Calculated properties

Task: estimate the HSE06 result for interstitial H in Zn2TeSe (space group Cm).
Answer: E(+1/-1) - E_VBM 1.18 eV and E_CBM - E(+1/-1) 0.93 eV

Q: What does DD-RSH-CAM give for antisite Se on the Zn sublattice (Se_Zn) in ordered Cd0.5Zn0.5Se (space group P3m1, #156) (remark: further charges may be stable)?
A: The E(+2/+1) - E_VBM is 0.16 eV, the E_CBM - E(+2/+1) is 2.15 eV, the E(+1/0) - E_VBM is 0.48 eV, the E_CBM - E(+1/0) is 1.83 eV, the E(0/-2) - E_VBM is 1.85 eV and the E_CBM - E(0/-2) is 0.46 eV.

Task: estimate the r2SCAN result for a Cl dopant on an O site (Cl_O) in a-Al–N–O (42.9 at.% Al, 14.3 at.% N and 42.9 at.% O) (arithmetic mean over sites) (remark: the same calculation in HSE06 failed its lab check in oxides; a learned potential made the glass).
Answer: E(+1/0) - E_VBM 3.66 eV, E(0/-1) - E_VBM 3.52 eV and E(+1/-1) - E_VBM 3.59 eV

Q: What does PBE0 give for the Ge–Ge complex (Ge_Y–Ge_Y) in cubic Y2O3 (space group Ia-3, #206) (remark: some electrons of Ge_Y–Ge_Y(-4) may be the host's own; the host may rearrange around Ge_Y–Ge_Y(-4))?
A: The E(-2/-4) - E_VBM is 5.60 eV.

Q: What does HSE06 give for a Hg monovacancy (V_Hg) in cinnabar (HgS) (space group P3_221, #154)?
A: The E(+2/0) - E_VBM is 0.96 eV, the E_CBM - E(+2/0) is 1.34 eV, the E(0/-2) - E_VBM is 1.05 eV and the E_CBM - E(0/-2) is 1.25 eV.

Q: What does HSE06 give for a Zr dopant on a Sc site (Zr_Sc) in ScWN3 (space group R3c, #161)?
A: The E(+1/0) - E_VBM is 2.44 eV and the E_CBM - E(+1/0) is 0.00 eV.

Q: What does HSE06 give for H in an interstitial position (H_i) in YSbSe3 (space group P2_1/m, #11)?
A: The E(+1/-1) - E_VBM is 0.83 eV and the E_CBM - E(+1/-1) is 0.51 eV.

Task: estimate the PBE0 result for the Ga–Zn complex (Ga_Sn–Zn_Sn) in rutile SnO2 (space group P4_2/mnm, #136).
Answer: E(-2/-3) - E_VBM 2.48 eV

Q: What does r2SCAN+rVV10 with HSE06 band edges give for antisite Tb on the Cs sublattice (Tb_Cs) in Cs3Tb2DyS6 (space group C2/m, #12) (Wyckoff position 4g (0, 0.33, 0)) (remark: further charges may be stable; 4f levels left out)?
A: The E(+2/+1) - E_VBM is 2.37 eV and the E_CBM - E(+2/+1) is 0.63 eV.

Task: estimate the r2SCAN with HSE06 band edges result for O vacancy in Sc11Nb3O24 (space group P1) (site 1a at 0.47 0.15 0.01) (remark: further charges may be stable).
Answer: E(+2/+1) - E_VBM 3.83 eV and E_CBM - E(+2/+1) 0.97 eV

Task: estimate the HSE06 result for a Ba monovacancy (V_Ba) in BaHgSe2 (space group Pmc2_1, #26) (2a site at (0, 0.39, 0.32)) (remark: further charges may be stable).
Answer: E(+2/-2) - E_VBM 0.55 eV and E_CBM - E(+2/-2) 1.02 eV

Task: estimate the HSE06 result for an O monovacancy (V_O) in K2SrP4O12 (space group I-4, #82) (Wyckoff position 8g (0.19, 0.75, 0.34)) (remark: further charges may be stable).
Answer: E(+2/0) - E_VBM 2.60 eV and E_CBM - E(+2/0) 5.04 eV

Task: estimate the r2SCAN result for the P–vacancy complex (P_Si–V_Si) in zincblende Si0.5Ge0.5 (space group F-43m, #216) (ordered arrangement of the alloy atoms) (remark: P_Si–v_Si(+1) can rearrange into a lower defect; P_Si–v_Si can rearrange into a lower defect).
Answer: E(+1/0) - E_VBM -0.01 eV

Task: estimate the r2SCAN+rVV10 with HSE06 band edges result for a F dopant on an O site (F_O) in C6H6AgNO3S (space group P2_1/c, #14) (Wyckoff 4e, x = 0.11, y = 0.5, z = 0.76).
Answer: E(0/-1) - E_VBM 2.10 eV and E_CBM - E(0/-1) 2.13 eV

Task: estimate the r2SCAN with HSE06 band edges result for antisite Ti on the Bi sublattice (Ti_Bi) in alpha-Bi2Ti4O11 (remark: further charges may be stable).
Answer: E(+1/0) - E_VBM 2.94 eV

Q: What does r2SCAN give for a Cl dopant on an O site (Cl_O) in a-Si–N–O (40 at.% Si, 40 at.% N and 20 at.% O) (arithmetic mean over sites) (remark: the same calculation in HSE06 failed its lab check in oxides; a learned potential made the glass)?
A: The E(+1/0) - E_VBM is 2.22 eV, the E(0/-1) - E_VBM is 2.10 eV and the E(+1/-1) - E_VBM is 2.16 eV.

Q: What does HSE06 give for antisite S on the Si sublattice (S_Si) in Ag2BeSiS4 (space group I-4, #82)?
A: The E(-1/-2) - E_VBM is 1.82 eV, the E_CBM - E(-1/-2) is 1.56 eV, the E(-2/-4) - E_VBM is 2.85 eV and the E_CBM - E(-2/-4) is 0.53 eV.

Task: estimate the DD-RSH-CAM result for an Al dopant on a Ti site (Al_Ti) in TiO2-II (space group Pbcn, #60).
Answer: E(+1/0) - E_VBM 0.85 eV, E(0/-1) - E_VBM 1.46 eV and E_CBM - E(0/-1) 3.42 eV

Q: What does r2SCAN+rVV10 with HSE06 band edges give for H in an interstitial position (H_i) in antiperovskite K3OI (remark: further charges may be stable)?
A: The E(+1/-1) - E_VBM is 2.21 eV and the E_CBM - E(+1/-1) is 0.16 eV.

Task: estimate the r2SCAN with HSE06 band edges result for antisite Cu on the Sr sublattice (Cu_Sr) in SrCu2O4 (space group I4_1/a, #88) (remark: further charges may be stable).
Answer: E(0/-1) - E_VBM 1.83 eV

Task: estimate the r2SCAN with HSE06 band edges result for a Fe dopant on a Ta site (Fe_Ta) in Ta9VO25 (space group I-4, #82) (Wyckoff position 8g (0.12, 0.68, 1.0)) (remark: further charges may be stable).
Answer: E(0/-1) - E_VBM 1.22 eV, E_CBM - E(0/-1) 2.83 eV, E(-1/-2) - E_VBM 1.56 eV and E_CBM - E(-1/-2) 2.49 eV

Task: estimate the r2SCAN+rVV10 with HSE06 band edges result for a Mg monovacancy (V_Mg) in MgZn2Te3 (space group Cc, #9) (remark: further charges may be stable).
Answer: E(-1/-2) - E_VBM 1.01 eV and E_CBM - E(-1/-2) 1.58 eV

Task: estimate the r2SCAN+rVV10 with HSE06 band edges result for Sn on Ga's site in Ga2Te3 (space group Cc) (site 4a at 0.03 0.25 0.5).
Answer: E(+1/0) - E_VBM 0.76 eV, E_CBM - E(+1/0) 0.59 eV, E(0/-1) - E_VBM 0.82 eV and E_CBM - E(0/-1) 0.53 eV

Q: What does HSE06 give for P on La's site in amorphous La2Si2O7 (mean over sites) (remark: this method failed its lab check; a learned potential made the glass)?
A: The E(+2/0) - E_VBM is 3.16 eV and the E_CBM - E(+2/0) is 2.67 eV.